Calculated properties

cubic Sr3MgO in #221; PBEsol; lowest optical phonon at the zone centre (negative if imaginary) 88.59 cm⁻¹; entropy at 298.15 K 201.50 J/(mol K)